Task: estimate the CHGNet 0.3.0+D3(BJ) (machine-learned potential) result for PtSn$_{2}$S$_{3}$Se$_{3}$ (No. 156) (remark: doubtful: it relaxed to a cell whose proportions differ from the given one's by over 8%).
Answer: volume of the conventional unit cell (Z = 1) 193.2 Å³

Task: estimate the r²SCAN+D4 result for chalcanthite (CuSO$_{4}$·5H$_{2}$O).
Answer: volume of the conventional unit cell (42 atoms) 350.3 Å³ and volume per atom 8.340 Å³

Task: estimate the revTPSS result for MnMoAs (No. 129) (remark: not the ground state; doubtful).
Answer: volume of the conventional unit cell (Z = 2) 92.76 Å³

Task: estimate the r²SCAN+rVV10 result for Ga2GeS (I-42d).
Answer: volume of the conventional unit cell (16 atoms) 348.6 Å³

Q: What does SG4 give for K2NiF4-type Rb2ZnF4 (I4/mmm)?
A: The volume of the conventional unit cell is 237.9 Å³ and the number of atoms in the cell is 14.

Task: estimate the DFT (PBE) result for ZrGeTe (No. 129).
Answer: volume of the conventional unit cell (6 atoms) 132.3 Å³ and volume per atom 22.05 Å³

Task: estimate the r²SCANh result for vanadium monoxide (No. 194).
Answer: volume of the conventional unit cell (4 atoms) 39.20 Å³

Task: estimate the rev-vdW-DF2 result for IrTeI (No. 131).
Answer: volume of the conventional unit cell (Z = 4) 348.8 Å³

Q: What does DFT (PBEsol) give for delafossite RhCuO$_{2}$ (No. 166)?
A: The volume of the conventional unit cell (hexagonal axes) is 138.5 Å³ and the number of formula units Z is 3.

Q: What does PET-OMat-S (machine-learned potential) give for Mo6AlSi (P4/mmm)?
A: The volume of the conventional unit cell is 122.5 Å³ and the number of atoms in the cell is 8.

Q: What does DFT (r2SCAN) give for CoPtNiSi₃ (R3m, rhombohedral)?
A: The volume of the conventional unit cell (hexagonal axes, Z = 3) is 242.5 Å³.

Task: estimate the WC result for In$_{2}$BAs$_{2}$Sb (No. 44).
Answer: volume of the conventional unit cell 290.1 Å³ and number of formula units Z 2